* NbMo2CrO6 in R3, on the lattice of VMo2CrO6: PBEsol+DMFT electronic heat capacity coefficient 12.86 mJ/(mol K²)